Calculations on tetragonal Ca8As5I (I-4) with HSE06 yield a computed bandgap energy of 2.22 eV.